r2SCAN predicts that Na5Pu3O12 (space group P-6) has a volume of the conventional unit cell of 285.0 Å³, a number of formula units Z of 1 and a volume per atom of 14.25 Å³.
PET-OMat-S (machine-learned potential) gives zirconium sulfocarbide MAX phase a conventional cell volume (Z = 2) of 124.2 Å³.
PBEsol gives Ni2RhCr (space group I-4m2, tetragonal) a conventional cell volume (8 atoms) of 92.06 Å³.
revPBE gives IrRu (space group P4/mmm, tetragonal) a unit cell volume of 28.48 Å³ and a number of atoms in the cell of 2.
PBE gives Ga4ZnMgO8 (space group F-43m, cubic) a unit cell volume of 605.6 Å³ and a number of atoms in the cell of 56.
r2SCAN gives ScRu2Ga (space group Fm-3m) a volume of the unit cell (16 atoms) of 236.6 Å³ and a volume per atom of 14.79 Å³.
r2SCAN+rVV10 predicts that CsZnPO4 (cesium zinc orthophosphate) (space group Pnma, orthorhombic) has a unit cell volume (28 atoms) of 456.7 Å³.
HISS predicts that NiCd5O6 (space group C2/m, monoclinic) has a unit cell volume (24 atoms) of 292.3 Å³.
PBEsol gives Al3GaO6 (space group Cm) a volume of the unit cell of 195.0 Å³ and a number of formula units Z of 2.
r2SCAN gives HgCd2S3 (space group P3m1, trigonal) a volume of the conventional unit cell of 153.6 Å³ and a number of atoms in the cell of 6.
r2SCAN predicts that LiMnO2 (space group P2/c) has a unit cell volume of 73.01 Å³ and a number of formula units Z of 2.
r2SCAN gives MoTh2O5 (space group I4/m, tetragonal) a cell volume V (Z = 4) of 459.5 Å³.
PET-OMat-S (machine-learned potential) predicts that Zn2CaP2 (space group C2/m, monoclinic) has a volume of the unit cell (10 atoms) of 194.0 Å³.
PET-OMAD-S (machine-learned potential) gives ordered AlP0.25Sb0.75 (space group Pmm2, orthorhombic) a unit cell volume of 213.0 Å³ and a number of atoms in the cell of 8.
PBEsol predicts that Pd3Ni (space group Pm-3m, cubic) has a cell volume of 54.76 Å³, a number of atoms in the cell of 4 and a volume per atom of 13.69 Å³.
HSE06 predicts that ScGaRb2O4 (space group P2/m, monoclinic) has a conventional cell volume of 111.0 Å³ and a number of atoms in the cell of 8.
MACE-MPA-0 (machine-learned potential) gives Ga2In2PAs3 (space group Fmm2, orthorhombic) a cell volume V of 828.6 Å³ and a number of formula units Z of 4.
PBEsol gives Co2RhRu (space group Cmmm, orthorhombic) a volume of the unit cell (8 atoms) of 94.50 Å³.
r2SCAN+rVV10 predicts that CuLu2LiTe4 (space group P3m1, trigonal) has a volume of the unit cell (8 atoms) of 216.6 Å³.
r2SCAN predicts that SrPtGe (space group I41md) has a volume of the conventional unit cell of 285.0 Å³ and a number of formula units Z of 4.
PBE+D3(BJ) gives PtTe2 (space group P-3m1) a conventional cell volume (3 atoms) of 72.27 Å³.
r2SCAN predicts that NiAs-type magnesium telluride (space group P6_3/mmc, hexagonal) has a volume of the conventional unit cell of 105.0 Å³ and a number of formula units Z of 2.
r2SCAN+rVV10 gives PbF3 (space group Cmme, orthorhombic) a volume of the unit cell (32 atoms) of 455.7 Å³.
r2SCAN+rVV10 gives Ag4MnO3S (space group P1) a unit cell volume (Z = 7) of 926.1 Å³ and a volume per atom of 14.70 Å³.